DFT results

## rhombohedral FeRhO3 (R-3, #148)
r2SCAN+U, by a search for non-collinear orders results
net moment with spins free to turn: 0.00 μB per formula unit

## orthorhombic Mg3FeRu3Sb2TeO20 (Cmm2, #35)
r2SCAN, by a search for non-collinear orders results
net moment with spins free to turn: 3.32 μB per formula unit